First-principles data

MnCrS4 (P-6m2, no. 187), 1/1 superlattice; optB88-vdW; density of electronic states g(E) within roughly 0.4 eV on either side of the Fermi level 0.331 states/eV per atom; spin polarization around the Fermi energy 63.27 %; largest local magnetic moment (spin contribution) 1.151 μB